Simulation summary

At the r2SCAN level, YRhGe2 (Immm) shows a hyperbolic bandwidth of 0.00 eV, a CIE 1976 a,b chroma of 1, a CIELAB L* of 74, a CIELAB red–green component of -1, a b* of 0.0 and a smallest principal value of ħω_p of 1.93 eV.

At the r2SCAN level, Zr3C2S (P63/mmc) shows a hyperbolic bandwidth of 0.00 eV, a CIE 1976 a,b chroma of 12, a CIELAB L* of 72, a CIELAB red–green component of 3, a b* of 12 and a smallest principal value of ħω_p of 2.43 eV.

According to r2SCAN, Li6Cu16Si7 (Fm-3m) has a hyperbolic bandwidth of 0.00 eV, a CIE 1976 a,b chroma of 8, a CIELAB L* of 73, a CIELAB red–green component of 8, a b* of -2 and a smallest principal value of ħω_p of 3.98 eV.

At the r2SCAN level, Fe7Ni3 (C2/m) shows a hyperbolic bandwidth of 0.00 eV, a CIE 1976 a,b chroma of 3, a CIELAB L* of 80, a CIELAB red–green component of 0.00, a b* of 3 and a smallest principal value of ħω_p of 6.13 eV.

According to r2SCAN, SmAuGa3 (I4mm) has a hyperbolic bandwidth of 0.00 eV, a CIE 1976 a,b chroma of 3, a CIELAB L* of 83, a CIELAB red–green component of -1, a b* of 3 and a smallest principal value of ħω_p of 3.81 eV.

At the r2SCAN level, IrCu3 (Pm-3m) shows a hyperbolic bandwidth of 0.00 eV, a CIE 1976 a,b chroma of 6, a CIELAB L* of 83, a CIELAB red–green component of 2, a b* of 6 and a smallest principal value of ħω_p of 5.27 eV.

At the r2SCAN level, Pd5In2 (Ibam) shows a hyperbolic bandwidth of 0.00 eV, a CIE 1976 a,b chroma of 5, a CIELAB L* of 81, a CIELAB red–green component of 1, a b* of 5 and a smallest principal value of ħω_p of 5.08 eV.

At the r2SCAN level, SmPtGe2 (Immm) shows a hyperbolic bandwidth of 0.00 eV, a CIE 1976 a,b chroma of 1, a CIELAB L* of 75, a CIELAB red–green component of -1, a b* of 1 and a smallest principal value of ħω_p of 2.52 eV.

At the r2SCAN level, Pd2In3 (P-3m1) shows a hyperbolic bandwidth of 0.00 eV, a CIE 1976 a,b chroma of 3.4, a CIELAB L* of 81, a CIELAB red–green component of 0.00, a b* of 3 and a smallest principal value of ħω_p of 4.90 eV.

At the r2SCAN level, NdNiGe2 (Cmcm) shows a hyperbolic bandwidth of 0.00 eV, a CIE 1976 a,b chroma of 1, a CIELAB L* of 74, a CIELAB red–green component of 1, a b* of 0.0 and a smallest principal value of ħω_p of 3.52 eV.